Q: What does r2SCAN+rVV10 give for Sn4SbTe2Se (P2/m)?
A: The g(EF) is 0.42 per eV per atom.

Q: What does r2SCAN give for Hf2CP (P63/mmc)?
A: The g(EF) is 0.37 per eV per atom.

Q: What does r2SCAN give for Mg5RuZn6 (Cmmm)?
A: The g(EF) is 0.32 per eV per atom.

Task: estimate the r2SCAN result for Y3AgAl2 (P4/mmm).
Answer: g(EF) 0.60 per eV per atom

Q: What does r2SCAN give for Zr2WCo3 (R-3m)?
A: The g(EF) is 0.72 per eV per atom.

Task: estimate the r2SCAN result for SrPd2F11 (I4/mcm).
Answer: g(EF) 0.71 per eV per atom

Task: estimate the r2SCAN result for Pd3PtCu2 (Cmmm).
Answer: g(EF) 1.02 per eV per atom

Task: estimate the r2SCAN result for Sc3RhB7 (Cmcm).
Answer: g(EF) 0.27 per eV per atom

Task: estimate the r2SCAN result for Ta4Nb4Pt (I4/mmm).
Answer: g(EF) 0.72 per eV per atom

Task: estimate the r2SCAN result for ordered IrSn0.5Ge0.5 (Pmmn).
Answer: g(EF) 0.29 per eV per atom

Q: What does r2SCAN give for HfTa3V8 (P3m1)?
A: The g(EF) is 1.19 per eV per atom.

Task: estimate the r2SCAN result for TaMo5 (Cmmm).
Answer: g(EF) 0.47 per eV per atom